First-principles data

Co<sub>6</sub>HfZrTiSi<sub>6</sub> (space group Fmm2) / HSE06 / unit cell volume: 769.5 Å³ / number of atoms in the cell: 60